PBEsol predicts that rhombohedral GaAl4As5 [R3m] has a unit cell volume (hexagonal axes) of 686.4 Å³ and a number of formula units Z of 3.